Simulation summary

With a learned potential, harmonic, on a structure that the potential relaxed and DFT didn't, we obtain for As3Cs3GeLi2 in P-62m, No. 189 an upper-to-lower edge frequency ratio of the lowest phonon band gap (machine-learning potential, 1 if no gap) of 1.39, a MLIP zero-point energy E_ZPE of 28.3 meV/atom and a MLIP vibrational entropy S_vib at 298 K of 366.3 J/(mol K).
Calculations on BBeCu5F16Li in P1, No. 1 with PET-OMat, harmonic, on a structure that the potential relaxed and DFT didn't yield an upper-to-lower edge frequency ratio of the lowest phonon band gap (machine-learning potential, 1 if no gap) of 1.13, a MLIP zero-point energy E_ZPE of 58.5 meV/atom and a MLIP vibrational entropy S_vib at 298 K of 569 J/(mol K).
Calculations on CsCuKNaSi4 in Ama2, No. 40 with a learned potential, harmonic, on a structure that the potential relaxed and DFT didn't yield an upper-to-lower edge frequency ratio of the lowest phonon band gap (machine-learning potential, 1 if no gap) of 1.03, a MLIP zero-point energy E_ZPE of 33.3 meV/atom and a MLIP vibrational entropy S_vib at 298 K of 288.8 J/(mol K).
With a learned potential, harmonic, on a structure that the potential relaxed and DFT didn't, we obtain for K2S in Fm-3m, No. 225 (element: K) an upper-to-lower edge frequency ratio of the lowest phonon band gap (machine-learning potential, 1 if no gap) of 1.05, a MLIP zero-point energy E_ZPE of 24.6 meV/atom, a MLIP vibrational entropy S_vib at 298 K of 115.2 J/(mol K), a K phonon band center (MLIP) of 117 cm-1 and a √⟨u²⟩ per Cartesian direction for K at T = 298 K (machine-learned force field) of 0.149 Å.